First-principles data

r2SCAN predicts that Ba4B11O20F (space group Cmc21) has a cohesive energy per atom of 6.58 eV atom⁻¹. r2SCAN predicts that alpha-NaSbS2 has a cohesive energy per atom of 3.19 eV atom⁻¹.